Compound, Symmetry, System, Functional, Electronic specific heat coefficient [mJ/(mol K²)], measured
V3Mn2Fe, P4/mmm, -, PBEsol+DMFT, 28.866, -
Ti₈C₂N(001) surface, "C2/m, monoclinic", 9.0 Å film, PBEsol+DMFT, 47.87, -
Ca3MgCuSe5, Imm2, -, PBEsol+DMFT, 7.37, -
VRh₆In, "P4/mmm, tetragonal", -, PBEsol+DMFT, 23.600, -
CoNi2, Immm, "(001) surface, 7.3 Å film", PBEsol+DMFT, 77.97, -
ZrCrSi₄C₆, "Pmm2, orthorhombic", -2% uniaxial strain along [001], PBEsol+DMFT, 13.98, -
Cd₂WNbN₄, "P-6m2, hexagonal", at 10 GPa, PBEsol+DMFT, 10.320, -
Co2NiPd, P4/nmm, -, PBEsol+DMFT, 93.36, -
CoNi2InSb, P-6m2, -0.75% uniaxial strain along [1-100], PBEsol+DMFT, 17.195, -
Mo₃Se₂S₂, "C2/m, monoclinic", -, PBEsol+DMFT, 18.445, -
NbPt₃Se₆Te₂, "P3m1, trigonal", -, PBEsol+DMFT, 13.12, -
ordered Ta₀.₅Nb₀.₅S₂, "P-3m1, trigonal", -2% biaxial strain in the (0001) plane, PBEsol+DMFT, 6.012, -
Sr₂NbO₄, "I4/mmm, tetragonal", "+2% uniaxial strain along [110], other dimensions held", PBEsol+DMFT, 12.992, -
NbTi₂Sn₂S₁₀, "C2/m, monoclinic", -, PBEsol+DMFT, 6.75, -
ordered MgW₀.₅Mo₀.₅, "P4mm, tetragonal", -, PBEsol+DMFT, 4.042, -
VSn2S3Se3, R3, -, PBEsol+DMFT, 9.450, -
V₆CrOs₃Ru₂, "Immm, orthorhombic", -, PBEsol+DMFT, 39.52, -
Ti₃NiS₆, "R-3, rhombohedral", -, PBEsol+DMFT, 11.94, Ni0.3333TiS2 (alloy): Sommerfeld coefficient 10 mJ/(mol K²)
Ba₂IrNiCd₄, "Amm2, orthorhombic", -, PBEsol+DMFT, 11.856, -
Ti₂In, "P6₃/mmc, hexagonal", -, PBEsol+DMFT, 16.644, -
Al₂ScPd₂, "C2/m, monoclinic", on the lattice of Mg2ScPd2, PBEsol+DMFT, 3.260, -
NiCo₃, "Pmmm, orthorhombic", -, PBEsol+DMFT, 62.12, -
Fe, "P6/mmm, hexagonal", -, PBEsol+DMFT, 7.375, Fe (Im-3m): Sommerfeld coefficient 4.78 mJ/(mol K²)
Ba2NiGe, R3m, on the lattice of Ba2PdGe, PBEsol+DMFT, 6.316, -
TiWTaC3, Imm2, -, PBEsol+DMFT, 4.842, -
Ta₄Co₅IrAl₆, "Fmm2, orthorhombic", -, PBEsol+DMFT, 64.45, -
TiIrGe, "P-6m2, hexagonal", -0.75% uniaxial strain along [0001], PBEsol+DMFT, 5.130, -
C15 NbCo₂, "Fd-3m, cubic", -, PBEsol+DMFT, 13.821, Sommerfeld coefficient 18.9 mJ/(mol K²) (MgCu2 type)
Mn₆N, "P-31m, trigonal", "+1.6% biaxial strain in the (0001) plane, other dimensions held", PBEsol+DMFT, 34.412, -
ZrTiFe₂H₂, "C2/m, monoclinic", -, PBEsol+DMFT, 13.170, -
RhCoPd₂As₂, "P-4m2, tetragonal", -, PBEsol+DMFT, 2.520, -
MnRuBiP3, Pm, -, PBEsol+DMFT, 12.192, -